Task: estimate the r²SCAN+U+rVV10 result for Cs2LiCrI6 (P-3m1).
Answer: computed smallest direct gap 1.34 eV and computed band-gap energy (incl. SOC) 1.15 eV

Q: What does HSEsol give for K2PbS2 (P31m)?
A: The computed smallest direct gap is 2.02 eV, the computed band-gap energy (incl. SOC) is 1.78 eV, the volumetric mass density is 3.94 g/cc and the energy relative to competing phases is 80 meV atom⁻¹.

Task: estimate the HSE06 result for CH8GaN (No. 15).
Answer: computed smallest direct gap 6.42 eV and computed band-gap energy (incl. SOC) 6.41 eV

Task: estimate the r²SCAN+U result for Ba3Co2RuO9 (Cm).
Answer: computed smallest direct gap 1.25 eV

Task: estimate the r²SCAN result for MgMn2S4 (P2/m).
Answer: computed smallest direct gap 0.92 eV

Q: What does HSE06 give for LuOF (P4/nmm)?
A: The computed smallest direct gap is 6.46 eV and the computed band-gap energy (incl. SOC) is 6.25 eV.

Q: What does HSE06 give for AlAsCa2O6 (No. 14)?
A: The computed smallest direct gap is 4.68 eV.

Task: estimate the HSE06 result for TlSc3S5 (Pnma).
Answer: computed smallest direct gap 2.20 eV and computed band-gap energy (incl. SOC) 2.18 eV

Task: estimate the r²SCAN+rVV10 result for Ag2Te4TmY (No. 35) (remark: 4f levels left out).
Answer: computed smallest direct gap 1.07 eV, computed band-gap energy (incl. SOC) 1.00 eV and computed minimum direct band gap with spin-orbit coupling 1.03 eV

Q: What does r²SCAN give for Ni4Sb4Zr3 (No. 121)?
A: The computed smallest direct gap is 1.16 eV and the computed band-gap energy (incl. SOC) is 0.77 eV.

Task: estimate the HSE06 result for Zn4SeS3 (P-43m).
Answer: computed smallest direct gap 3.03 eV and computed band-gap energy (incl. SOC) 2.98 eV

Q: What does r²SCAN give for In3O6Sn (No. 148)?
A: The computed smallest direct gap is 1.25 eV.

Task: estimate the HSE06 result for BaBe2CdH8 (No. 164).
Answer: computed smallest direct gap 4.60 eV and computed band-gap energy (incl. SOC) 4.57 eV

Q: What does r²SCAN+U give for CuO8S2Sn (No. 2)?
A: The computed smallest direct gap is 2.30 eV and the computed band-gap energy (incl. SOC) is 2.25 eV.

Task: estimate the HSE06 result for AuBi2Cs2Y (No. 72).
Answer: computed smallest direct gap 1.50 eV and computed band-gap energy (incl. SOC) 1.34 eV

Task: estimate the HSE06 result for ClCrLaO4 (No. 12).
Answer: computed smallest direct gap 3.15 eV and computed band-gap energy (incl. SOC) 2.86 eV